## SrMg5 (space group P4/mmm)
DFT-PBEsol results
electronic DOS in a window of about ±0.4 eV centered on the Fermi energy: 0.505 states/eV per atom

## Sn4Si9C (space group Cm), +0.8% uniaxial strain along [001]
HISS+SOC results
strain energy: 0.790 meV per atom
tension-positive uniaxial stress: 1.451 GPa

## vanadium titanium niobium oxide (VTi2NbO8) (space group Cmm2), lattice fixed to that of VHf2NbO8
SCAN results
electronic DOS in a window of about ±0.4 eV centered on the Fermi energy: 0.237 states/eV per atom
spin polarization P close to the Fermi level: 99.67 %
maximum spin magnetic moment on a single atom: 1.812 μ_B

## lead tin mercury telluride (Pb3SnHgTe5) (space group R3m)
PET-OMat-S (machine-learned potential) results
mean atomic volume: 33.7 A^3/atom

## ZrSnO4 (space group I41/a), holes
r²SCAN + SOC results
600 K Seebeck coefficient when doped to 1e+18 carriers per cubic centimeter: 866 μV K⁻¹
600 K Seebeck coefficient when doped to 1e+19 carriers per cubic centimeter: 667 μV K⁻¹
600 K Seebeck coefficient when doped to 1e+20 carriers per cubic centimeter: 470 μV K⁻¹
600 K Seebeck coefficient when doped to 1e+21 carriers per cubic centimeter: 278 μV K⁻¹

## CuMnAsO6 (space group P-31c)
r²SCAN+U results
N_3d(EF) of Cu in states/(eV·Cu atom): 0.47
N_3d(EF) of Mn in states/(eV·Mn atom): 0.17
N_4s(EF) of As in states/(eV·As atom): 0.004
N_4p(EF) of As in states/(eV·As atom): 0.008
N_2p(EF) of O in states/(eV·O atom): 0.25

## barium lead indium iodide (BaPbIn2I6) (space group R3)
r²SCAN+rVV10 results
barium 5p occupation number per atom: 6.0
band center ε_5p − E_VBM of occupied Ba states: -13.32 eV
lead 6s occupation number per atom: 2.0
band center ε_6s − E_VBM of occupied Pb states: -7.67 eV
lead 6p occupation number per atom: 1.5
indium 5s occupation number per atom: 2.0

## MgV8(PO4)12 (space group P1)
r²SCAN+U results
distance to the convex hull: 25 meV per atom
crystal density: 3.15 g/cc

## yttrium nickel telluride (Y3NiTe) (space group C2/m)
r²SCAN+rVV10 results
stiffness coefficient c46: -1.7 GPa

## Hf-Pt-Cu-Zn compound Hf2Pt2CuZn (space group Ibam)
DFT-r2SCAN results
product of resistivity and electron mean free path along the least favourable axis: 21.6 ×10⁻¹⁶ Ω m²

## SrB2O4 (space group Pbcn), O vacancy, defect on 8d at 0.09, 0.24, 0.59, under the growth conditions where it forms most easily
r²SCAN with HSE06 band edges results
formation energy in the +2 charge state with the Fermi level at the valence band maximum: -4.85 eV
formation energy in the +1 charge state with the Fermi level at the valence band maximum: -1.18 eV
formation energy in the 0 charge state with the Fermi level at the valence band maximum: 2.23 eV
formation energy in the -1 charge state with the Fermi level at the valence band maximum: 8.80 eV
formation energy in the -2 charge state with the Fermi level at the valence band maximum: 16.40 eV

## amorphous Ta0.54Zr0.46O2.27
r²SCAN+rVV10 results
remark: a learned potential made the glass
volumetric mass density: 6.99 g/cc

## β-(Al0.375Ga0.625)2O3/β-(Al0.625Ga0.375)2O3 heterojunction, strained to β-(Al0.375Ga0.625)2O3 (001)
a dielectric-dependent hybrid + SOC results
remark: this method failed a lab check: barrier for holes
VBO (β-(Al0.375Ga0.625)2O3 − β-(Al0.625Ga0.375)2O3): 0.152 eV

## niobium boride (Nb3B2) (space group P4/mbm)
DFT-r2SCAN results
net magnetization: 0.00 μB/atom

## nickel palladium aluminum fluoride (NiPdAlF6) (space group C2/c)
r²SCAN+U results
fluorine 2p occupation number per atom: 5.7
band center ε_2p − E_VBM of occupied F states: -6.36 eV

## Zn3InAlSeS5 (space group R3)
DFT-r2SCAN results
εs: 8.8

## C2HgN2Se2 (space group P21/c)
HSEsol results
computed lowest direct bandgap: 3.320 eV

## bismuth oxyfluoride (001) (P4/nmm) deposited on TaRuSb(110) (F-43m)
r²SCAN+rVV10 with HSE06 band edges results
VBO (BiOF − TaRuSb): -3.67 eV

## Cd3Ga3Bi3SeS2 (space group Cm)
BEEF-vdW results
mean atomic volume: 31.2 A^3/atom

## Ti2MnSe6 (space group C2/m)
r²SCAN+rVV10 results
electronic DOS in a window of about ±0.4 eV centered on the Fermi energy: 0.302 states/eV per atom
spin polarization P close to the Fermi level: 34.22 %
maximum spin magnetic moment on a single atom: 3.324 μ_B

## Na8I3Br4 (space group C2/m)
r²SCAN+rVV10 results
product of resistivity and electron mean free path along the least favourable axis: 562 ×10⁻¹⁶ Ω m²
spin polarization P of the electric current: -17 %

## scandium hafnium silicide (Sc2HfSi) (space group I-4)
DFT-r2SCAN results
mean atomic volume: 20.7 A^3/atom

## stannite Cu2CdSnSe4 (space group I-42m), Al on Sn's site, in the growth that favours it most
r²SCAN with HSE06 band edges results
formation energy with the Fermi level at midgap: 0.41 eV

## C26H36Cd2N2Se6 (space group P-1)
r²SCAN+rVV10 results
Vzz at the N nucleus: -0.141 ×10²¹ V/m²
N-site field-gradient asymmetry parameter: 0.62
N NQCC (absolute value): 0.070 MHz
frequency of the uppermost N NQR line: 0.063 MHz
Vzz at the Cd nucleus: 9.22 ×10²¹ V/m²
Cd-site field-gradient asymmetry parameter: 0.75